Within r2SCAN, monoclinic strontium metaphosphate in P2₁/c, No. 14 (absolute temperature 300 K) is found to have a lattice thermal conductivity (a) of 2.7 W/(m K), a lattice thermal conductivity (b) of 1.2 W/(m K) and a lattice thermal conductivity (c) of 1.5 W/(m K). tetragonal LiGaSe₂O₆ in I-42d, No. 122 (absolute temperature 300 K) was studied in r2SCAN, where its lattice thermal conductivity (a) equals 2.9 W/(m K), its lattice thermal conductivity (b) equals 2.9 W/(m K) and its lattice thermal conductivity (c) equals 4.0 W/(m K). Within r²SCAN+rVV10, MgGaAlTe3Se in P1 (at 600 K) is found to have a lattice thermal conductivity (a) of 2.3 W/(m K), a lattice thermal conductivity (b) of 2.3 W/(m K) and a lattice thermal conductivity (c) of 2.8 W/(m K). Ba2ZnAsN in P21/m (at 600 K) was studied in r²SCAN+rVV10, where its lattice thermal conductivity (a) equals 1.1 W/(m K), its lattice thermal conductivity (b) equals 1.7 W/(m K) and its lattice thermal conductivity (c) equals 0.98 W/(m K). Within r2SCAN, monoclinic ZrSrGeO₅ in C2/c, No. 15 (absolute temperature 300 K) is found to have a lattice thermal conductivity (a) of 2.4 W/(m K), a lattice thermal conductivity (b) of 1.9 W/(m K) and a lattice thermal conductivity (c) of 2.1 W/(m K). rhombohedral Ba₃YB₃O₉ in R-3, No. 148 (absolute temperature 600 K) was studied in r2SCAN, where its lattice thermal conductivity (a) equals 0.97 W/(m K), its lattice thermal conductivity (b) equals 0.97 W/(m K) and its lattice thermal conductivity (c) equals 1.2 W/(m K). rhombohedral SnMnNi₂O₆ in R3, No. 146 (absolute temperature 300 K) was studied in r²SCAN+U, where its lattice thermal conductivity (a) equals 16 W/(m K), its lattice thermal conductivity (b) equals 16 W/(m K) and its lattice thermal conductivity (c) equals 19 W/(m K). Within r²SCAN+U, ZnCoSi2O6 in C2/c (at 600 K) is found to have a lattice thermal conductivity (a) of 2.5 W/(m K), a lattice thermal conductivity (b) of 2.5 W/(m K) and a lattice thermal conductivity (c) of 4.6 W/(m K). Within r²SCAN+rVV10, AgInSnSe4 in I-4 (at 600 K) is found to have a lattice thermal conductivity of 0.91 W/(m K), an isotopically pure lattice thermal conductivity of 0.91 W/(m K), a lattice thermal conductivity in 100 nm grains of 0.68 W/(m K), a lattice thermal diffusivity of 0.62 mm²/s, an isochoric heat capacity of 1.47 MJ/(m³ K) and a heat capacity weighted anharmonic linewidth percent of frequency of 5.1. Within r²SCAN+U, Zn2Ni3O8 in C2/m (at 600 K) is found to have a lattice thermal conductivity of 7.8 W/(m K), an isotopically pure lattice thermal conductivity of 7.9 W/(m K), a lattice thermal conductivity in 100 nm grains of 5.3 W/(m K), a lattice thermal diffusivity of 2.0 mm²/s, an isochoric heat capacity of 3.88 MJ/(m³ K) and a heat capacity weighted anharmonic linewidth percent of frequency of 2.3. Within r2SCAN, alpha-aluminum fluoride (absolute temperature 600 K) is found to have a lattice thermal conductivity of 10 W/(m K), an isotopically pure lattice thermal conductivity of 10 W/(m K), a lattice thermal conductivity in 100 nm grains of 9.0 W/(m K), a lattice thermal diffusivity of 2.8 mm²/s, an isochoric heat capacity of 3.54 MJ/(m³ K) and a heat capacity weighted anharmonic linewidth percent of frequency of 2.5. monoclinic SrPdP₂O₈ in C2/c, No. 15 (absolute temperature 300 K) was studied in r2SCAN, where its lattice thermal conductivity (a) equals 2.3 W/(m K), its lattice thermal conductivity (b) equals 4.3 W/(m K) and its lattice thermal conductivity (c) equals 2.6 W/(m K). Within r2SCAN, cubic RhSbS in P2₁3, No. 198 (absolute temperature 300 K) is found to have a lattice thermal conductivity of 20 W/(m K), an isotopically pure lattice thermal conductivity of 20 W/(m K), a lattice thermal conductivity in 100 nm grains of 8.6 W/(m K), a lattice thermal diffusivity of 9.8 mm²/s, an isochoric heat capacity of 2.02 MJ/(m³ K) and a heat capacity weighted anharmonic linewidth percent of frequency of 0.31. MoO3 in R3c (at 600 K) was studied in r2SCAN, where its lattice thermal conductivity (a) equals 2.9 W/(m K), its lattice thermal conductivity (b) equals 2.9 W/(m K) and its lattice thermal conductivity (c) equals 2.9 W/(m K). double perovskite RuTmBa₂O₆ (absolute temperature 300 K) was studied in r2SCAN, where its lattice thermal conductivity equals 7.7 W/(m K), its isotopically pure lattice thermal conductivity equals 7.8 W/(m K), its lattice thermal conductivity in 100 nm grains equals 5.4 W/(m K), its lattice thermal diffusivity equals 3.2 mm²/s, its isochoric heat capacity equals 2.40 MJ/(m³ K) and its heat capacity weighted anharmonic linewidth percent of frequency equals 1.5. tetragonal InCuGeSe₄ in I-4, No. 82 (absolute temperature 600 K) was studied in r²SCAN+rVV10, where its lattice thermal conductivity equals 2.1 W/(m K), its isotopically pure lattice thermal conductivity equals 2.1 W/(m K), its lattice thermal conductivity in 100 nm grains equals 1.4 W/(m K), its lattice thermal diffusivity equals 1.3 mm²/s, its isochoric heat capacity equals 1.63 MJ/(m³ K) and its heat capacity weighted anharmonic linewidth percent of frequency equals 3.6. orthorhombic chromium(II) orthosilicate in Fddd, No. 70 (absolute temperature 300 K) was studied in r²SCAN+U, where its lattice thermal conductivity equals 14 W/(m K), its isotopically pure lattice thermal conductivity equals 14 W/(m K), its lattice thermal conductivity in 100 nm grains equals 8.6 W/(m K), its lattice thermal diffusivity equals 5.3 mm²/s, its isochoric heat capacity equals 2.65 MJ/(m³ K) and its heat capacity weighted anharmonic linewidth percent of frequency equals 1.4. orthorhombic AlCuLa₂S₅ in Cmc2₁, No. 36 (absolute temperature 600 K) was studied in r2SCAN, where its lattice thermal conductivity equals 0.99 W/(m K), its isotopically pure lattice thermal conductivity equals 0.99 W/(m K), its lattice thermal conductivity in 100 nm grains equals 0.88 W/(m K), its lattice thermal diffusivity equals 0.52 mm²/s, its isochoric heat capacity equals 1.91 MJ/(m³ K) and its heat capacity weighted anharmonic linewidth percent of frequency equals 6.1. rhombohedral YTlSe₂ in R-3m, No. 166 (absolute temperature 300 K) was studied in r²SCAN+rVV10, where its lattice thermal conductivity equals 1.8 W/(m K), its isotopically pure lattice thermal conductivity equals 1.8 W/(m K), its lattice thermal conductivity in 100 nm grains equals 1.3 W/(m K), its lattice thermal diffusivity equals 1.3 mm²/s, its isochoric heat capacity equals 1.41 MJ/(m³ K) and its heat capacity weighted anharmonic linewidth percent of frequency equals 3.4. orthorhombic ZnSm₂BaO₅ in Pnma, No. 62 (absolute temperature 300 K) was studied in r2SCAN, where its lattice thermal conductivity equals 2.5 W/(m K), its isotopically pure lattice thermal conductivity equals 2.5 W/(m K), its lattice thermal conductivity in 100 nm grains equals 2.0 W/(m K), its lattice thermal diffusivity equals 1.0 mm²/s, its isochoric heat capacity equals 2.42 MJ/(m³ K) and its heat capacity weighted anharmonic linewidth percent of frequency equals 3.7. Within r2SCAN, rhombohedral K₂ZrB₂O₆ in R-3m, No. 166 (absolute temperature 600 K) is found to have a lattice thermal conductivity of 2.0 W/(m K), an isotopically pure lattice thermal conductivity of 2.0 W/(m K), a lattice thermal conductivity in 100 nm grains of 1.9 W/(m K), a lattice thermal diffusivity of 0.73 mm²/s, an isochoric heat capacity of 2.79 MJ/(m³ K) and a heat capacity weighted anharmonic linewidth percent of frequency of 6.7. Within r²SCAN+U+rVV10, tetragonal Mn₃Cs₄Cl₁₀ in I4/mmm, No. 139 (absolute temperature 300 K) is found to have a lattice thermal conductivity of 0.95 W/(m K), an isotopically pure lattice thermal conductivity of 0.95 W/(m K), a lattice thermal conductivity in 100 nm grains of 0.84 W/(m K), a lattice thermal diffusivity of 0.67 mm²/s, an isochoric heat capacity of 1.41 MJ/(m³ K) and a heat capacity weighted anharmonic linewidth percent of frequency of 5.8. Within r²SCAN+U, rhombohedral VFeF₆ in R-3, No. 148 (absolute temperature 300 K) is found to have a lattice thermal conductivity of 7.6 W/(m K), an isotopically pure lattice thermal conductivity of 7.6 W/(m K), a lattice thermal conductivity in 100 nm grains of 6.0 W/(m K), a lattice thermal diffusivity of 2.8 mm²/s, an isochoric heat capacity of 2.75 MJ/(m³ K) and a heat capacity weighted anharmonic linewidth percent of frequency of 2.5. Within r²SCAN+U, rhombohedral AlFeF₆ in R-3, No. 148 (absolute temperature 300 K) is found to have a lattice thermal conductivity of 8.9 W/(m K), an isotopically pure lattice thermal conductivity of 8.9 W/(m K), a lattice thermal conductivity in 100 nm grains of 6.9 W/(m K), a lattice thermal diffusivity of 3.2 mm²/s, an isochoric heat capacity of 2.80 MJ/(m³ K) and a heat capacity weighted anharmonic linewidth percent of frequency of 1.8.